Simulation summary

PBEsol gives BeZnTe₂ (P3m1) a conventional cell volume of 99.92 Å³ and a number of atoms in the cell of 4.
r²SCAN predicts that Ta₂WB₂ (P4/mbm) has a conventional cell volume of 121.6 Å³, a number of formula units Z of 2 and a volume per atom of 12.16 Å³.
PBE predicts that CaOs₂B₂ (I4/mmm) has a conventional cell volume (Z = 2) of 160.3 Å³.
r²SCAN predicts that RuPS (P2₁/c) has a conventional cell volume of 182.6 Å³ and a number of formula units Z of 4.
PBEsol predicts that CaZnSbH (R3̄m) has a conventional cell volume (hexagonal axes) of 484.6 Å³ and a number of atoms in the cell of 24.
r²SCAN predicts that TaW (Cmme) has a conventional cell volume (Z = 4) of 134.7 Å³.
r²SCAN predicts that Mg2Ru2Sn (I4/mmm) has a conventional cell volume (Z = 2) of 166.1 Å³.
PBE+U gives Ca₄Ni₆MoO₁₆ (Fmm2) a conventional cell volume (108 atoms) of 1808 Å³ and a volume per atom of 16.74 Å³.
r²SCAN gives LuMg2TaO6 (R3) a conventional cell volume (hexagonal axes, 30 atoms) of 342.6 Å³ and a volume per atom of 11.42 Å³.
SevenNet-0 (machine-learned potential) gives Ni₃Al₂Si (P4/mmm) a conventional cell volume (Z = 1) of 71.31 Å³.
rev-vdW-DF2 predicts that PbGeCSi (P3m1) has a conventional cell volume (12 atoms) of 245.2 Å³.
r²SCAN gives Hf3C2O (C2/m) a conventional cell volume (Z = 4) of 293.2 Å³.
PBE+D3(BJ) predicts that Sr₃MgO₄ (Pm3̄m) has a conventional cell volume (Z = 1) of 125.5 Å³.
r²SCAN gives CsMgCl3·6H2O (C2/c) a conventional cell volume of 1236 Å³ and a number of atoms in the cell of 92.
r²SCAN predicts that InGaAl₄Sb₄As₂ (Cm) has a conventional cell volume (Z = 2) of 673.4 Å³.
PBEsol predicts that Ca2RhPdGa (Imm2) has a conventional cell volume of 203.9 Å³ and a number of atoms in the cell of 10.